First-principles data

orthorhombic Y(SeH)Se in #31 | r2SCAN+rVV10 | energy above the convex hull 37 meV per atom | E_coh 4.38 eV/atom | crystal density 4.27 g/cm^3
CaLu2O4 in Cmcm | r2SCAN | energy above the convex hull 44 meV per atom | E_coh 6.79 eV/atom | crystal density 8.08 g/cm^3 [experiment: CaLu2O4 (CaFe2O4 type, Pnma): density = 8.09 g/cm³ (single crystal, X-ray diffraction)]